Calculations on NiPdTe (Pnma) with r²SCAN yield a ρλ along the worst axis of 24.3 ×10⁻¹⁶ Ω m².